AgCu2PTe4 [Ama2] by r2SCAN -> cell volume V 861.9 Å³, number of formula units Z 4
NiNbP2 [P63/mmc] by r²SCAN+rVV10 -> cell volume V (8 atoms) 111.4 Å³
ReNiB2 [Amm2] by HSEsol -> cell volume V 70.61 Å³, number of atoms in the cell 8
Hf2Ti3Pt [R-3m] by PET-OMAD-S (machine-learned potential) -> cell volume V (hexagonal axes) 317.7 Å³, number of formula units Z 3, volume per atom 17.65 Å³
W2C [I4/mcm] by PBEsol -> cell volume V (Z = 4) 141.0 Å³
Cu5O2Cl6 [P-1] by r²SCAN+rVV10 -> cell volume V (13 atoms) 241.5 Å³
In6PAs3Sb2 [P-4m2] by PBEsol -> cell volume V 357.0 Å³, number of atoms in the cell 12
3R-CuAlO2 by r²SCAN+rVV10 -> cell volume V (hexagonal axes, 12 atoms) 118.0 Å³
α-Zr by optB86b-vdW -> cell volume V 45.68 Å³, number of atoms in the cell 2
PbFCl-type LaSeF [P4/nmm] by r²SCAN+D3(BJ) -> cell volume V 122.3 Å³, number of atoms in the cell 6
Mn5Ge2Si [Cmcm] by r2SCAN -> cell volume V 431.4 Å³, number of atoms in the cell 32, volume per atom 13.48 Å³
LiAg3 [Pm-3m] by r2SCAN -> cell volume V 66.12 Å³, number of atoms in the cell 4
WSn3Se8 [P3m1] by rev-vdW-DF2 -> cell volume V (12 atoms) 300.8 Å³
TiNiGe4 [F222] by HSEsol+SOC -> cell volume V (Z = 4) 362.2 Å³, volume per atom 15.09 Å³
LaZn2Ga3 [P6/mmm] by MACE-MPA-0 (machine-learned potential) -> cell volume V (6 atoms) 116.3 Å³
Rb5Ge2O6 [C2/c] by r2SCAN -> cell volume V 1187 Å³, number of atoms in the cell 52, volume per atom 22.83 Å³
Fe2CoPt2Ni [P4mm] by PBEsol -> cell volume V (Z = 1) 74.88 Å³, volume per atom 12.48 Å³
Sr(OH)2 [Aea2] by r2SCAN -> cell volume V 244.8 Å³, number of atoms in the cell 20
Sr4RhAg [C2/c] by PET-OMAD-S (machine-learned potential) -> cell volume V 811.4 Å³, number of atoms in the cell 24, volume per atom 33.81 Å³
CuI [R3m] by r2SCAN -> cell volume V (hexagonal axes, 24 atoms) 650.9 Å³
Ga2YB2N5 [R3m] by r2SCAN -> cell volume V (hexagonal axes, Z = 3) 309.6 Å³
GdYP2 [R-3m] by r2SCAN -> cell volume V (hexagonal axes) 279.7 Å³, number of formula units Z 3, volume per atom 23.31 Å³
KSbSe2 [Cc] by r²SCAN+rVV10 -> cell volume V (Z = 4) 533.3 Å³
MgCoNi [Cmcm] by r2SCAN -> cell volume V (Z = 8) 314.4 Å³